Computed values

Compound & Symmetry & System & Functional & Remark & Result & expt. \\
\hline
Ba₂In₂Sn₇ & C2/m & - & r2SCAN meta-GGA & - & DOS at E_F 0.38 per eV per atom & - \\
a-SiO₂ with an Ag₃Nb overlayer & - & - & r2SCAN meta-GGA & a learned potential made the glass & WF_eff 3.896 eV; separated-electrode WF 4.088 eV; work per unit area to separate the interface without relaxation 0.207 J/m^2 & - \\
corundum-type Mg₄Ta₂O₉ & - & - & r²SCAN shifted to the HSE06 gap & - & refractive index at 589 nm (E ⊥ c) 1.94; refractive index along the c axis at 589 nm 1.88 & - \\
SrBi₆O₄(PO₄)₄ & P1̄ & (001) facet, Bi-terminated, with O beneath, from the bulk band edges & r2SCAN meta-GGA & - & surface EA 1.92 eV & - \\
ScZrW4 & F-43m & -2.25% biaxial strain in the (111) plane, other dimensions held & GGA-PBEsol & - & calculated band gap 0.00 eV & - \\
non-crystalline S-Ge-Sb (37 at.% Ge and 24 at.% Sb, balance S) & - & - & r²SCAN+rVV10 & a learned potential made the glass; this method failed its lab check; its conductivities tend to be low & 600 K thermal conductivity by the Allen-Feldman (AF) method 0.197 W/(m K) & - \\
YGe₃(021) deposited on Cu(100), fit 2 & - & - & r²SCAN+rVV10 & - & work of interfacial separation 2.27 J/m^2; shortest nearest-neighbour distance across the interface 2.24 Å; CPD -0.101 eV & - \\
dipalladium silicide & Pnma & - & r2SCAN meta-GGA & - & electrical resistivity along the a axis at 300 K 18 uOhm cm; ρ (I ∥ b) at 300 K 16 uOhm cm; electrical resistivity along the c axis at 300 K 20 uOhm cm & Pd2Si (Fe2P type, P-62m): resistivity 13.7 μΩ cm (single crystal, along c, 298 K); Pd2Si (P-62m): resistivity 18.91 μΩ cm (single crystal, in the basal plane, 293 K) \\